First-principles data

Bi2Ge4Se7 (P-3, trigonal) was studied in r2SCAN+D4, where its cell volume equals 2065 Å³ and its number of atoms in the cell equals 78.